Computed values

Crystal & Symmetry & System & Functional & Remark & Result \\
\hline
LaYGa$_{2}$Ge$_{2}$ & No. 164 & - & rev-vdW-DF2 & - & calculated band gap 0.00 eV \\
Lu$_{2}$C & No. 164 & - & r²SCAN+D4 & the magnetic order is undecided & net moment 0.08 μB per atom \\
Ti$_{2}$CSi MAX phase & - & - & DFT-PBEsol & - & volume 12.6 Å³ per atom \\
TaPd$_{3}$ & No. 194 & - & DFT-r2SCAN & - & density 13.65 g/cm³; mean distance to the nearest neighbour 2.733 Å; lattice constant a 5.503 Å; lattice constant c 4.641 Å; mean distance from the Pd site to its 12 nearest neighbours 2.783 Å \\
Al$_{4}$SnSe$_{7}$ & No. 7 & silicon-for-aluminum substitution (Si$_{\mathrm{Al}}$), site 2a at 0 0.06 0, in the growth that favours it most & r²SCAN+rVV10 with HSE06 band edges & further charges may be stable & formation energy with Fermi level in mid gap 0.59 eV \\
Ru$_{2}$AlSi & No. 225 & - & TM & - & density of states within about 0.2 eV of the Fermi level 0.420 states/eV per atom; mean Fermi velocity 6.238 10⁵ m/s \\
Li13Cd3 & Amm2 & - & DFT-r2SCAN & - & width of hyperbolic range 0.00 eV; mean interband ε2 from 800 to 2500 nm 25 \\
TiW$_{3}$C$_{2}$N$_{2}$ & No. 156 & - & DFT-r2SCAN & - & density of states within about 0.2 eV of the Fermi level 0.288 states/eV per atom; spin polarisation near the Fermi level -10.12 %; largest spin moment on one atom 0.481 μB \\
Au$_{6}$Zn$_{2}$Ge & No. 12 & - & DFT-r2SCAN & - & colour CIELAB (L*) 88; colour CIELAB (a*) 1; colour CIELAB (b*) 4; colour CIELAB (C*) 4 \\
BaHCl & P4/nmm & electrons & HSE06 + spin-orbit coupling & - & Seebeck coefficient at 300 K (doping 1e+18 per cm³) -418 μV/K; Seebeck coefficient at 300 K (doping 1e+19 per cm³) -226 μV/K; Seebeck coefficient at 300 K (doping 1e+20 per cm³) -75 μV/K \\
ScCu$_{4}$Ga & No. 216 & - & DFT-r2SCAN & - & mean Bader charge (Sc) 1.59 e; mean Bader charge (Cu) -0.35 e; mean Bader charge (Ga) -0.21 e \\
Ag$_{4}$NiF$_{7}$ & No. 2 & - & r²SCAN+U & - & field gradient Vzz (Ni) 2.17 ×10²¹ V/m²; field gradient's asymmetry (Ni) 0.76; quadrupole coupling size (Ni) 8.48 MHz; highest NQR line (Ni) 4.63 MHz \\
cubic BaZrO$_{3}$ & - & - & revPBE & - & elastic constant C33 273 GPa; elastic constant C44 82.0 GPa; elastic constant C66 82.0 GPa \\
cubic perovskite RbPbF3 & Pm-3m & - & DFT-r2SCAN & - & mean Bader charge (Rb) 0.92 e; mean Bader charge (Pb) 1.58 e; mean Bader charge (F) -0.83 e \\
SrAu3 & R-3m & (11-20) surface, 4.7 Å film & DFT-r2SCAN & - & work function 4.66 eV \\
Ru$_{4}$Ag$_{2}$CuNi$_{5}$ & No. 8 & Cm order with 44% unlike pairs & DFT-HSE06 & doubtful: the run may have ended in a false, metastable or unconverged electronic or spin state & density of states within about 0.4 eV of the Fermi level 0.354 states/eV per atom; spin polarisation near the Fermi level -38.29 % \\
NbCu$_{2}$Al & No. 225 & - & SOGGA & - & volume 13.7 Å³ per atom \\
InGaZnO$_{4}$ & No. 10 & vacancy-lithium pair (V$_{\mathrm{O}}$–Li$_{\mathrm{Zn}}$), an ordered alloy & DFT-HSE06 & - & binding energy (positive if they attract) (Fermi level at the valence band's top) 0.01 eV; binding energy (positive if they attract) (Fermi level at mid-gap) 0.80 eV; binding energy (positive if they attract) (Fermi level at the conduction band's bottom) 0.12 eV; binding energy (positive if they attract) (between neutral defects) 2.36 eV \\
Ga$_{7}$AlP$_{8}$ & No. 216 & phosphorus-site vacancy (V$_{\mathrm{P}}$), site 16e at 0.88 0.88 0.88 & DD-RSH-CAM & further charges may be stable & transition level above valence band (-1/-3) 2.05 eV; transition level below conduction band (-1/-3) 0.28 eV \\
Na4TcO5 & I4 & neutral Na vacancy, 30-atom cell & DFT-HSE06 & - & density of states within about 0.4 eV of the Fermi level 0.268 states/eV per atom \\
Cs2Li2TiO4 & P-1 & electrons & HSE06 + spin-orbit coupling & - & Seebeck coefficient at 600 K (doping 1e+18 per cm³) -515 μV/K; Seebeck coefficient at 600 K (doping 1e+19 per cm³) -319 μV/K; Seebeck coefficient at 600 K (doping 1e+20 per cm³) -142 μV/K; Seebeck coefficient at 600 K (doping 1e+21 per cm³) -34 μV/K \\
PtAsSe & No. 198 & - & DFT-r2SCAN & - & colour CIELAB (L*) 71; colour CIELAB (a*) -4; colour CIELAB (b*) -4; colour CIELAB (C*) 6 \\
MgSeO$_{4}$ & No. 62 & sulfur-for-oxygen substitution (S$_{\mathrm{O}}$), site 4c at 0.12 0.25 0.79 & r²SCAN with HSE06 band edges & further charges may be stable & zero phonon line (electron capture at charge +1) 3.58 eV; relaxation energy (electron capture at charge +1) 1.41 eV; mean phonon energy (electron capture at charge +1) 56 meV; lower bound on the Huang Rhys factor (electron capture at charge +1) 25.0; classical barrier to nonradiative capture (electron capture at charge +1) 0.83 eV; emission peak if radiative (electron capture at charge +1) 2.17 eV \\
Tl$_{2}$Cu$_{2}$NpS$_{4}$ & No. 12 & - & DFT-r2SCAN & - & effective density of valence states at 300 K 4.1e+19 per cm³; distance to the next valence band of its spin 0.25 eV; distance to the valence top of the other spin 0.17 eV \\